Computed values

Q: What does r2SCAN shifted to the HSE06 gap give for NaCuHf2Se5 (Cmcm)?
A: The refractive index extrapolated to infinite wavelength is 2.85, the high-frequency dielectric constant ε∞ is 8.14, the real part of the complex refractive index at 589 nm is 3.29, the zero-frequency electronic birefringence Δn(0) is 0.428, the Δn(589 nm) is 0.693 and the photon energy hν at the 1 per micron onset of direct absorption is 1.72 eV.